Q: What does r2SCAN give for orthorhombic Ti11MoRe2Os2B16 [Pmm2, No. 25]?
A: The unit-cell volume is 322.9 Å³ and the number of formula units Z is 1.

Q: What does PBEsol give for BAl4As3Sb2 [R3m]?
A: The unit-cell volume (hexagonal axes) is 707.5 Å³ and the number of formula units Z is 3.

Q: What does r2SCAN give for monoclinic Ga5Si [C2/c, No. 15]?
A: The cell volume V (Z = 8) is 911.0 Å³.

Q: What does r2SCAN give for hexagonal InGa3 [P63/mmc, No. 194]?
A: The conventional cell volume is 162.3 Å³ and the number of formula units Z is 2.

Task: estimate the r2SCAN result for rhombohedral Ni2C [R-3m, No. 166].
Answer: volume of the conventional unit cell (hexagonal axes, Z = 6) 168.1 Å³

Task: estimate the WC result for In2Sc3AlN6 [Pm].
Answer: cell volume V 136.0 Å³ and number of formula units Z 1

Q: What does r2SCAN give for tetragonal ZrNi3P3 [I4/mmm, No. 139]?
A: The unit cell volume is 381.4 Å³ and the number of formula units Z is 4.

Task: estimate the rev-vdW-DF2 result for rock-salt HgO.
Answer: conventional cell volume 117.2 Å³ and number of atoms in the cell 8

Q: What does MACE-MPA-0 (machine-learned potential) give for Y2Te3 [Fddd]?
A: The unit cell volume is 2885 Å³ and the number of formula units Z is 16.

Task: estimate the r2SCAN result for rhombohedral Rb3Au3Sb2 [R-3m, No. 166].
Answer: unit cell volume (hexagonal axes, 24 atoms) 807.1 Å³

Q: What does HSE06 give for triclinic Al17O21N3 [P1, No. 1]?
A: The cell volume V (41 atoms) is 373.9 Å³ and the volume per atom is 9.120 Å³.

Task: estimate the MACE-MPA-0 (machine-learned potential) result for orthorhombic Sc4As3Te [Cmmm, No. 65].
Answer: unit cell volume 348.8 Å³, number of formula units Z 2 and volume per atom 21.80 Å³

Q: What does optB88-vdW give for tetragonal PtGe [P4/nmm, No. 129]?
A: The unit cell volume (4 atoms) is 67.81 Å³.

Q: What does PBEsol give for TaMoNiAl [F-43m]?
A: The unit cell volume is 231.0 Å³ and the number of formula units Z is 4.

Task: estimate the r2SCAN result for monoclinic K2BaHfO4 [P2/c, No. 13].
Answer: unit cell volume (16 atoms) 276.2 Å³ and volume per atom 17.26 Å³

Q: What does PET-OMAD-S (machine-learned potential) give for monoclinic Sn6Te4Se [C2, No. 5]?
A: The cell volume (22 atoms) is 647.3 Å³ and the volume per atom is 29.42 Å³.

Q: What does r2SCAN give for La2CuGa [Fm-3m]?
A: The conventional cell volume (Z = 4) is 413.9 Å³.

Task: estimate the MACE-MPA-0 (machine-learned potential) result for tetragonal Au3TaTe4 [P-42m, No. 111] (remark: doubtful: it relaxed to a cell whose proportions differ from the given one's by over 8%).
Answer: volume of the unit cell (Z = 1) 249.5 Å³

Q: What does HSE06 give for triclinic Zn3SnCd6S2Te8 [P1, No. 1]?
A: The unit cell volume (Z = 1) is 636.2 Å³.

Task: estimate the PBEsol result for cubic Ti3TaN [Pm-3m, No. 221].
Answer: volume of the unit cell 70.34 Å³ and number of atoms in the cell 5

Q: What does revPBE+D3(BJ) give for rhombohedral RbO3Cl [R3m, No. 160]?
A: The unit-cell volume (hexagonal axes) is 268.7 Å³ and the number of formula units Z is 3.

Q: What does r2SCAN+rVV10 give for KCuHfTeSe2 [P21/m]?
A: The cell volume V (12 atoms) is 308.2 Å³.

Task: estimate the PBEsol result for rhombohedral Mg6HgSe3Te4 [R3m, No. 160].
Answer: conventional cell volume (hexagonal axes, Z = 3) 1276 Å³

Task: estimate the LDA result for L12 Ni3Pd [Pm-3m, No. 221].
Answer: unit cell volume (4 atoms) 44.24 Å³

Q: What does MS-PBEl give for Ca4BiSeSI [I-4m2]?
A: The cell volume V is 491.0 Å³ and the number of formula units Z is 2.

Q: What does PET-MAD-S 1.6 (machine-learned potential) give for rock-salt NaBr?
A: The conventional cell volume is 210.7 Å³ and the number of formula units Z is 4.

Task: estimate the r2SCAN result for tetragonal CuAg12Au3 [P4/mmm, No. 123].
Answer: unit-cell volume 271.5 Å³ and number of formula units Z 1

Q: What does r2SCAN+rVV10 give for rhombohedral BaSbO3 [R-3, No. 148]?
A: The unit cell volume (hexagonal axes, Z = 6) is 453.3 Å³ and the volume per atom is 15.11 Å³.

Task: estimate the PBEsol result for InGaAl2P4 [Amm2].
Answer: unit cell volume (16 atoms) 344.4 Å³

Q: What does LDA give for GeSnSiN4 [I212121]?
A: The volume of the unit cell (28 atoms) is 320.1 Å³ and the volume per atom is 11.43 Å³.

Task: estimate the PBEsol result for rhombohedral Mg2Sn5S5Se2 [R3m, No. 160].
Answer: unit cell volume (hexagonal axes) 955.7 Å³, number of atoms in the cell 42 and volume per atom 22.76 Å³

Q: What does rev-vdW-DF2 give for orthorhombic LaS3 [Cmcm, No. 63]?
A: The volume of the unit cell is 351.4 Å³, the number of atoms in the cell is 16 and the volume per atom is 21.96 Å³.